Computed values

[PET-OMAD-S (machine-learned potential)] trigonal ordered GaP0.5As0.5 [No. 156]: elastic constant C44 = 32.90 GPa, Poisson's ratio (Hill average) = 0.259, Vickers hardness (empirical estimate) = 6.086 GPa, longitudinal speed of sound in a polycrystal = 5.097 km/s, transverse speed of sound in a polycrystal = 2.907 km/s, elastic Debye temperature = 346.7 K